Computed values

Calculations on Ge6SiO8 (F-43m) with HSE06 yield a cell volume V (60 atoms) of 971.6 Å³ and a volume per atom of 16.19 Å³.
Calculations on Cs2Nd2SeO6TeI4 (P21/m) with HSE06 yield a unit-cell volume (32 atoms) of 1036 Å³.